Task: estimate the r2SCAN result for TiWTc2 [#225].
Answer: mean E_vac for a set of vacancies 3.18 eV